First-principles data

Compound	Symmetry	System	Theory	Result	measured
cubic KTO	-	input structure in space group P4mm	r2SCAN	relative energy vs. the Pm-3m polymorph -0.01 meV/atom; Hill-averaged Poisson ratio 0.236; aggregate compressional wave velocity V_P 7.478 km s⁻¹; transverse wave speed c_T in a polycrystalline solid 4.398 km s⁻¹; θ_D from the mean sound velocity 621.0 K	Poisson's ratio = 0.27, Debye temperature = 594 K (cubic perovskite, from elastic constants, low-temperature limit)
Na2Al(CO3)(PO4)	P2_1/m	-	HSE06	calculated electronic band gap 7.11 eV	-
Ti8NiPd3	P4/mmm	-	r2SCAN	number of electrons in occupied 3d states per Ti atom 2.9; occupied Ti 3d band center relative to the Fermi level -1.54 eV; number of electrons in occupied 3d states per Ni atom 8.8; occupied Ni 3d band center relative to the Fermi level -2.46 eV; number of electrons in occupied 4d states per Pd atom 9.2; occupied Pd 4d band center relative to the Fermi level -4.09 eV	-
Pd9ZnAl2	P4/mmm	-	r2SCAN	Pd 4d contribution to N(E_F) in states per eV per Pd atom 0.87; Zn 3d contribution to N(E_F) in states per eV per Zn atom 0.015; Al 3p contribution to N(E_F) in states per eV per Al atom 0.13	-